First-principles data

According to DFT (r2SCAN), Rb2Si4O9 (space group C2/m) has a conventional cell volume of 982.8 Å³ and a number of formula units Z of 4.
At the DFT (LDA) level, In4P2BiSb (space group R3m) shows a volume of the conventional unit cell (hexagonal axes) of 714.7 Å³, a number of formula units Z of 3 and a volume per atom of 29.78 Å³.